First-principles data

r2SCAN meta-GGA run on Ti2NbC2 (C2/c), (1 3 1) slab, top layer Ti2NbC2, then Ti2NbC2 finished: direction-averaged surface stress (tensile positive) = 3.4 N/m
r2SCAN meta-GGA run on Zr6Zn5Ga (Immm), (0 1 1) slab, top layer a half-occupied layer of Zn, then Zr, Zn, Zr, Zn, Zr and Ga finished: direction-averaged surface stress (tensile positive) = 1.6 N/m
r2SCAN meta-GGA run on BiOSe (I4/mmm), (1 1 2) slab, top layer Bi, then Se finished: direction-averaged surface stress (tensile positive) = -0.9 N/m
r2SCAN meta-GGA run on cubic Laves phase HfFe2, (1 1 0) slab, top layer a half-occupied layer of Fe, then HfFe finished: direction-averaged surface stress (tensile positive) = 1.5 N/m
r²SCAN+rVV10 run on iodine dioxide fluoride (P2_12_12_1), (1 0 1) slab, top layer F, then O finished: direction-averaged surface stress (tensile positive) = 0.1 N/m
r2SCAN meta-GGA run on D022 TaNi3 (I4/mmm), (112) surface, ending in TaNi3 over TaNi3 finished: direction-averaged surface stress (tensile positive) = 3.3 N/m
r2SCAN meta-GGA run on Ca3Zn4In2 (C2/m), (0 1 0) slab, top layer Ca3Zn4In2, then Ca3Zn4In2 finished: direction-averaged surface stress (tensile positive) = 0.9 N/m
r2SCAN meta-GGA run on Hf3Fe2Si3 (Cmcm), (0 1 0) slab, top layer 2 Hf, then 2 Si finished: direction-averaged surface stress (tensile positive) = 1.3 N/m